Calculated properties

We ran MS1 on AgPtCu4 (space group F-43m) and found that its unit cell volume (24 atoms) is 305.5 Å³. When monoclinic Br2Sn (space group C2/m) is calculated with rVV10, the unit cell volume is 576.8 Å³ and the number of formula units Z is 6. When tetragonal Au2Hf (space group I4/mmm) is calculated with revPBE+D3, the unit cell volume is 107.4 Å³, the number of atoms in the cell is 6 and the volume per atom is 17.90 Å³. We ran GFN1-xTB (tight binding) on hexagonal Sn (space group P63/mmc) and found that its unit cell volume (8 atoms) is 275.8 Å³.